First-principles data

* Ba2GaGe (space group Amm2): r2SCAN G 18.7 GPa, elastic modulus (E) 46.0 GPa, Poisson ratio (ν) 0.23, crystallographic density D_x 5.05 g cm⁻³, bulk modulus (K) 27.9 GPa, elastic anisotropy (universal index) 0.67
* CsOH·3H2O (space group P21/c), hydrogen-site vacancy (VH), atomic position 4e: 0.35, 0.66, 0.41: r²SCAN+rVV10 with HSE06 band edges N_unpaired (q = +3) 2, N_unpaired (q = +2) 1, N_unpaired (q = +1) 0.00, N_unpaired (q = -1) 0.00
* LaInHgS3 (space group Cmcm), -1% uniaxial strain parallel to [100]: r2SCAN longest center-to-vertex distance in the In coordination polyhedron 3.204 Å, ⟨ε_⊥⟩ 0.270 %
* W3Pt11 (space group Amm2): r2SCAN average W Bader charge 1.44 e, average Pt Bader charge -0.39 e
* CoB4O7 (space group Cmcm), at 300 K: r²SCAN+U median mean free path (MFP) of heat-conducting phonons 110 nm, median speed of heat-carrying phonons 5.3 km s⁻¹, median relaxation time of heat-carrying phonons 18 ps
* Zn7Al (space group Fm-3m): PET-OMAD-S (machine-learned potential) cell volume per atom 14 Å³ per atom
* Ba11In6O3 (space group I4/mcm), neutral oxygen-site vacancy (VO), 8e site (0.25, 0.25, 0.25), under O-rich conditions: r2SCAN formation energy of the unrelaxed defect 6.45 eV
* BaPd2SbP (space group I4/mmm): r2SCAN (remark: metallic, and in good metals electrons carry most of the heat) B/G ratio 1.85, speed of longitudinal sound waves 4.19 km s⁻¹, transverse wave speed c_T 2.35 km s⁻¹, average sound velocity 2.61 km s⁻¹, θ_Debye 277 K, lower limit of lattice thermal conductivity 0.63 W/(m·K)